Computed values

At the DFT (r2SCAN) level, orthorhombic AgP₂O₆ (Cmcm, orthorhombic) shows a Neel temperature of 110 K, a TMF of 254 K, a θCW of -254 K, a magnon bandwidth W of 148 meV and a maximum spin wave speed c_max of 110 km/s.
At the hybrid DFT (HSE06) level, CrB-type TaB (-0.75% uniaxial strain parallel to [001]) shows a density of states within about 0.2 eV of the Fermi energy of 0.188 states/eV per atom, an average Fermi velocity of 7.322 10⁵ m/s, a strain energy Es of 0.992 meV atom⁻¹ and a uniaxial stress (tension positive) of -3.881 GPa.
According to DFT (r2SCAN), rhombohedral LiVS₂ (R3m, rhombohedral) has an E_f of -1.32 eV atom⁻¹.
At the r2SCAN+rVV10 level, tetragonal MnAl₂Te₄ (P-42m, tetragonal) shows an average Bader volume of Mn of 17.1 Å³, an average Bader volume of Al of 8.7 Å³ and an average Bader volume of Te of 46.1 Å³.
According to DFT (LDA), tetragonal ScRuZn₅ (P4/mmm, tetragonal) (+2.4% isotropic strain within the (001) plane) has a density of states within about 0.2 eV of the Fermi energy of 0.627 states/eV per atom.
According to DFT (r2SCAN), monoclinic La₂Pt₂Cu (C2/m, monoclinic) has a DOS(EF) of 0.53 per eV per atom.
According to r2SCAN+U+rVV10, monoclinic KNaCo₂Cl₆ (C2/c, monoclinic) has an avg. Bader charge (K) of 0.86 e, an avg. Bader charge (Na) of 0.89 e, an avg. Bader charge (Co) of 1.23 e and an avg. Bader charge (Cl) of -0.70 e.
According to DFT (r2SCAN), a rhombohedral Hf₂RhAl₃(01-12) slab (R-3m, rhombohedral) (top layer 2 Al, then Hf) has a WF of 4.42 eV.
At the HSE06 + SOC level, electron carriers in monoclinic ThTe₃ (P2₁/m, monoclinic) shows a 900 K Seebeck coefficient when doped to 1e+18 carriers per cubic centimeter of -453 μV/K, a 900 K Seebeck coefficient when doped to 1e+19 carriers per cubic centimeter of -462 μV/K, a 900 K Seebeck coefficient when doped to 1e+20 carriers per cubic centimeter of -277 μV/K and a 900 K Seebeck coefficient when doped to 1e+21 carriers per cubic centimeter of -105 μV/K.
At the PBEsol + SOC level, trigonal NiCuSb₂ (P-3m1, trigonal) shows an electrical resistivity at 300 K of 8.8 μΩ·cm.
At the r2SCAN+U+rVV10 level, monoclinic Ag₃MnBr₇ (Cm, monoclinic) shows an Ag 4d contribution to N(EF) in states per eV per Ag atom of 0.51, a Mn 3d contribution to N(EF) in states per eV per Mn atom of 0.15 and a Br 4p contribution to N(EF) in states per eV per Br atom of 0.59.
According to DFT (r2SCAN), monoclinic CuScSe₂ (P2₁/c, monoclinic) has an avg. Bader charge (Cu) of 0.42 e, an avg. Bader charge (Sc) of 1.77 e and an avg. Bader charge (Se) of -1.09 e.
At the HSE06 + SOC level, holes in Li4Sr3Ge2N6 (C2/m) shows a maximum S²σ/τ at 300 K of 13 ×10¹⁰ W/(m K² s), a maximum S²σ/τ at 600 K of 27 ×10¹⁰ W/(m K² s) and a maximum S²σ/τ at 900 K of 39 ×10¹⁰ W/(m K² s).
According to SevenNet-0 (machine-learned potential), the neutral B interstitial (Bᵢ) in rhombohedral Ti₅Ru₂C₃ (R-3m, rhombohedral) (40-atom supercell, referenced to the pure elements) has an E_form of -1.51 eV.
At the r2SCAN+U ΔSCF, scaled to measurement level, tetragonal Cs₂BaCl₄ (I-42d, tetragonal) shows an estimated energy of the first Ce³⁺ 4f–5d absorption band of 3.93 eV.
At the DFT (r2SCAN) level, orthorhombic Ag₂TeO₄ (Pbam, orthorhombic) shows a volume per atom of 13.5 Å3/atom.
According to r2SCAN+rVV10, monoclinic Cs₃NaPt₂(CN)₈·3H₂O (C2/c, monoclinic) has a linear pressure coefficient of Eg of -327 meV/GPa, a theoretical volumetric deformation potential of the energy gap of 6.20 eV, a theoretical rate of change of the minimum vertical gap with the natural logarithm of volume of 6.20 eV and a B of 18.9 GPa.
According to r2SCAN+rVV10 with HSE06 band edges, I-42m Cu2HgSiTe4(110) on I4mm Pb2ZrTiO6(100) [perovskite (110)] has a valence band offset ΔEv (positive if lower in Pb₂ZrTiO₆) of 2.45 eV.
At the DFT (r2SCAN) level, YbOsO3 (Cmcm) shows an interband part of Im ε(ω) at a photon energy of 3 eV of 0.66 and an interband part of Im ε(ω) at a photon energy of 5 eV of 5.1.
According to DFT (r2SCAN), IrCo6Ni5 (Cmmm) has an E_f of -0.02 eV atom⁻¹.
According to r2SCAN+rVV10, tetragonal CuRuO₄ (I4₁/a, tetragonal) has a volumetric mass density of 5.65 g cm⁻³.
According to DFT (r2SCAN), epsilon-ZrH₂ (I4/mmm, tetragonal) has a DOS(EF) of 0.18 per eV per atom.
According to DFT (r2SCAN), orthorhombic FeCo₂B (Pnma, orthorhombic) has a vibrational contribution to the free energy at 50 K of 54 meV atom⁻¹, a vibrational contribution to the free energy at 100 K of 53 meV atom⁻¹, a vibrational contribution to the free energy at 200 K of 43 meV atom⁻¹, a vibrational contribution to the free energy at 298 K of 25 meV atom⁻¹, a vibrational contribution to the free energy at 600 K of -71 meV atom⁻¹ and a vibrational contribution to the free energy at 1000 K of -255 meV atom⁻¹.
According to G0W0+BSE, monoclinic SrTi₃O₇ (P2₁/m, monoclinic) has an electron–hole binding energy of the lowest direct excitonic state of 0.623 eV and a refractive index at 589 nm including excitonic effects of 2.182.
According to hybrid DFT (HSE06), La replacing Ca (LaCa) in monoclinic Ca₂Sb₂S₅ (P2₁/c, monoclinic) (on the 4e position, fractional coordinates 0.33, 0.23, 0.17) (remark: further charges may be stable) has a charge-state transition level (+1/0) referenced to the VBM of 2.12 eV and a charge-state transition level (+1/0) under the CBM of 0.02 eV.
At the HSE06 + SOC level, the junction between GaSb and AlGaSb (12.5% Al), strained to AlSb (001) shows a conduction band offset ΔEc (positive if lower in GaSb) of 0.076 eV, a valence band offset ΔEv (positive if lower in Al₀.₁₂₅Ga₀.₈₇₅Sb) of 0.064 eV, a theoretical bandgap of GaSb of 0.466 eV and a theoretical bandgap of Al₀.₁₂₅Ga₀.₈₇₅Sb of 0.606 eV.
At the DFT (LDA) level, Zr2MoIn (P4/mmm) shows an E_f of -0.28 eV atom⁻¹.
At the hybrid DFT (HSE06) level, monoclinic Rh₂P₂SeS (P2₁, monoclinic) shows a volume per atom of 15.5 Å3/atom.
According to r2SCAN+U+rVV10, triclinic KCoMnCl₆ (P1, triclinic) has an electron DOS effective mass of 9.4 m_e, a conduction band effective density of states Nc at 300 K of 7.3e+20 per cm³, an energy difference from the first conduction band to the next with the same spin of 2.25 eV, a hole eff. mass of 6.5 m_e, a hole DOS mass mdh of 6.8 m_e and a valence band effective density of states Nv at 300 K of 4.4e+20 per cm³.
According to hybrid DFT (HSE06), a rhombohedral La₆IrCo(10-10) slab (R-3, rhombohedral) (5.9 Å slab) has a theoretical bandgap energy of 0.00 eV.
At the DFT (r2SCAN) level, tetragonal SrPd₂SnSb (P4/nmm, tetragonal) shows a principal component of the electric field gradient at the antimony site of 4.27 ×10²¹ V/m², an asymmetry parameter η of the Sb EFG tensor of 0.00, a Sb quadrupolar coupling constant CQ (absolute value) of 56.0 MHz and a highest nuclear quadrupole resonance frequency of antimony of 16.8 MHz.
According to DFT (LDA), orthorhombic Hf₂ZrPd₄Ge₂Si₂ (Immm, orthorhombic) has a theoretical bandgap energy of 0.00 eV.